Computed values

At the PBEsol level, tetragonal Zr2Zn [I4/mmm] shows a modulus of rigidity (G) of 34 GPa and a Young's modulus of 93 GPa.
According to r2SCAN, monoclinic Nd4Ti26N39 [C2/m] has a modulus of rigidity (G) of 91 GPa and a Young's modulus of 233 GPa.
According to PBEsol, cubic Y4Ge3 [I-43d] has a modulus of rigidity (G) of 46 GPa and a Young's modulus of 114 GPa.
At the r2SCAN level, orthorhombic LiSCN (lithium rhodanide) [Pnma] shows a modulus of rigidity (G) of 12.8 GPa, a Young's modulus of 32.3 GPa, a Poisson's ratio of 0.26, a ρ of 1.79 g/cm3, an incompressibility K of 22.6 GPa and a universal anisotropy of 1.7.
At the r2SCAN level, monoclinic MgNiSi2 [P21/m] shows a modulus of rigidity (G) of 48 GPa and a Young's modulus of 126 GPa.
At the r2SCAN level, tetragonal FePd12Cu3 [P4/mmm] shows a modulus of rigidity (G) of 55.5 GPa, a Young's modulus of 151 GPa, a Poisson's ratio of 0.36, a ρ of 11.1 g/cm3, an incompressibility K of 179 GPa and a universal anisotropy of 1.2.
At the r2SCAN level, monoclinic Cs3BP2 [C2/c] shows a modulus of rigidity (G) of 7 GPa and a Young's modulus of 18 GPa.
According to r²SCAN+U, V2W2O11 [P21/c] has a modulus of rigidity (G) of 46 GPa and a Young's modulus of 106 GPa.
According to r2SCAN, tetragonal Hf2FeCoIr2Al2 [P-4m2] has a modulus of rigidity (G) of 111 GPa, a Young's modulus of 284 GPa, a Poisson's ratio of 0.27, a ρ of 12.9 g/cm3, an incompressibility K of 207 GPa and a universal anisotropy of 0.09.
According to r²SCAN+rVV10, C3H16Cd2N2O14S3 [P-1] has a modulus of rigidity (G) of 14.8 GPa, a Young's modulus of 38.2 GPa, a Poisson's ratio of 0.29, a ρ of 2.87 g/cm3, an incompressibility K of 29.4 GPa and a universal anisotropy of 1.6.
At the r2SCAN level, monoclinic InAlO3 [C2/m] shows a modulus of rigidity (G) of 73 GPa and a Young's modulus of 190 GPa.
At the r2SCAN level, tetragonal MgPd5Bi [P4/mmm] shows a modulus of rigidity (G) of 43.8 GPa, a Young's modulus of 118 GPa, a Poisson's ratio of 0.35, a ρ of 10.4 g/cm3, an incompressibility K of 129 GPa and a universal anisotropy of 1.2.